DFT results

crystal & space group & theory & result & expt. \\
\hline
KLaNaNbO5 & P4/nmm & r2SCAN shifted to the HSE06 gap & n∞ 1.87; ε∞ 3.51; index of refraction at 589 nm 1.91; birefringence in the long-wavelength limit 0.011; 589 nm birefringence 0.015; constringence 37 & - \\
S4Sr2U & Pbam & r2SCAN+rVV10 shifted to the HSE06 gap & n∞ 2.20; ε∞ 4.82; index of refraction at 589 nm 2.29; birefringence in the long-wavelength limit 0.089; 589 nm birefringence 0.141; direct absorption edge (α = 1 μm⁻¹) 2.71 eV & - \\
TaTl3Po4 & I-43m & r2SCAN shifted to the HSE06 gap + SOC & n∞ 3.64; ε∞ 13.3; index of refraction at 589 nm 4.05; direct absorption edge (α = 1 μm⁻¹) 1.11 eV; calculated optical absorption onset relative to Eg 0.16 eV; direct absorption edge (α = 10 μm⁻¹) 1.42 eV & - \\
KAlH4 & I41/a & r2SCAN shifted to the HSE06 gap & n∞ 1.60; ε∞ 2.57; index of refraction at 589 nm 1.63; birefringence in the long-wavelength limit 0.002; 589 nm birefringence 0.002; constringence 31 & - \\
C22H36F8I2N2O2 & P-1 & r2SCAN+rVV10 shifted to the HSE06 gap & n∞ 1.61; ε∞ 2.61; index of refraction at 589 nm 1.64; birefringence in the long-wavelength limit 0.147; 589 nm birefringence 0.183; constringence 26 & - \\
Bi2CmO4Cl & P4/mmm & r2SCAN shifted to the HSE06 gap & n∞ 2.22; ε∞ 4.92; index of refraction at 589 nm 2.30; birefringence in the long-wavelength limit 0.084; 589 nm birefringence 0.076; direct absorption edge (α = 1 μm⁻¹) 2.98 eV & - \\
Cu2V2O7 & P-1 & r2SCAN shifted to the HSE06 gap & n∞ 2.17; ε∞ 4.71; index of refraction at 589 nm 2.26; birefringence in the long-wavelength limit 0.175; 589 nm birefringence 0.202; constringence 18 & Cu2V2O7 (β, C2/c): refractive index 2.055 (at 589 nm) \\
AmBa2O6Sn & Fm-3m & r2SCAN shifted to the HSE06 gap & n∞ 2.12; ε∞ 4.47; index of refraction at 589 nm 2.27; direct absorption edge (α = 1 μm⁻¹) 2.71 eV; calculated optical absorption onset relative to Eg 0.32 eV; direct absorption edge (α = 10 μm⁻¹) 2.73 eV & - \\